Simulation summary

CsNpSe₂ (P6₃/mmc, no. 194); r2SCAN+rVV10; volume per atom: 33.9 A^3/atom
Cu₄Hg₂SiGeS₈ (Pm, no. 6), -0.5% [100] uniaxial strain; HSE; volume per atom: 19.8 A^3/atom